AcNiO2F (I4/mcm) by r2SCAN+U -> magnetization M 0.00 μB per atom
Ni3Ta3B2P (#189) by r2SCAN -> magnetization M 0.00 μB per atom
MgThSi (#139) by r2SCAN -> magnetization M 0.00 μB per atom
Be(N3)2 (P42/m) by r2SCAN+rVV10 -> magnetization M 0.00 μB per atom
Li5B4 (#164) by r2SCAN -> magnetization M 0.00 μB per atom
kesterite Cu2ZnGeS4 (I-4) by r2SCAN+rVV10 -> magnetization M 0.00 μB per atom
LiB2F7 (P-1) by r2SCAN -> magnetization M 0.00 μB per atom
Ga6S7 (P-3m1) by r2SCAN -> magnetization M 0.00 μB per atom
MgYLiAs2 (#156) by HSE06 -> magnetization M 0.00 μB per atom
GeF2 (P21/c) by r2SCAN+rVV10 -> magnetization M 0.00 μB per atom
Cd2SiO4 (Fddd) by r2SCAN -> magnetization M 0.00 μB per atom
AlIn2ClF4 (#3) by r2SCAN+rVV10 -> magnetization M 0.00 μB per atom
GaZn2CuTe4 (#121) by HSE06 -> magnetization M 0.00 μB per atom
PdSiS (Pca21) by r2SCAN -> magnetization M 0.00 μB per atom
BiMnSe2I (C2/m) by r2SCAN+rVV10 -> magnetization M 0.00 μB per atom
TcSiP (#36) by r2SCAN -> magnetization M 0.00 μB per atom